Simulation summary

tetragonal SrPtZnGe2 in I-4m2, tetragonal was studied in r²SCAN, where its magnitude of the Zn quadrupole coupling constant equals 3.12 MHz, its position of the highest-frequency peak in the zinc NQR spectrum equals 0.937 MHz, its main component Vzz of the EFG tensor at Ge equals 5.67 ×10²¹ V/m², its magnitude of the Ge quadrupole coupling constant equals 26.9 MHz and its position of the highest-frequency peak in the germanium NQR spectrum equals 4.47 MHz.
Within r²SCAN, tetragonal Ti2TaSi2 in P4/mbm, tetragonal is found to have a magnitude of the Ta quadrupole coupling constant of 20.4 MHz, a position of the highest-frequency peak in the tantalum NQR spectrum of 4.38 MHz, a main component Vzz of the EFG tensor at Si of -2.15 ×10²¹ V/m² and an EFG asymmetry parameter η at the Si site of 0.15.
orthorhombic ZrTi3Co2 in Cmcm, orthorhombic was studied in r²SCAN, where its magnitude of the Co quadrupole coupling constant equals 37.5 MHz and its position of the highest-frequency peak in the cobalt NQR spectrum equals 7.86 MHz.
Within r2SCAN+U+rVV10, trigonal TlMnSbCl6 in P312, trigonal is found to have a magnitude of the Cl quadrupole coupling constant of 16.7 MHz and a position of the highest-frequency peak in the chlorine NQR spectrum of 9.44 MHz.